1. Mg-Sn-Bi compound Mg8Sn2Bi in C2/m, no. 12: DFT-r2SCAN volume of the unit cell 522.1 Å³, number of atoms in the cell 22
2. Zn7Ga3 in C2/m: DFT-r2SCAN unit cell volume 314.0 Å³, number of formula units Z 2
3. cesium thallium silver chloride CsTlAg2Cl4 in I222, no. 23: r²SCAN+rVV10 cell volume (16 atoms) 472.6 Å³
4. AlBCTe in P3m1, no. 156: rev-vdW-DF2 unit cell volume 62.04 Å³, number of formula units Z 1
5. C4H16In2N2S7Sb2 in C2/c, no. 15: r²SCAN+rVV10 volume of the unit cell (Z = 4) 1876 Å³, volume per atom 14.21 Å³
6. LaTiO4H in Aem2, no. 39: r²SCAN+rVV10 unit cell volume (Z = 4) 338.2 Å³
7. MgCdTe2 in P3m1: optB88-vdW cell volume (4 atoms) 141.3 Å³, volume per atom 35.32 Å³
8. PbSbO2I in I4mm, no. 107: DFT-r2SCAN unit cell volume 216.4 Å³, number of atoms in the cell 10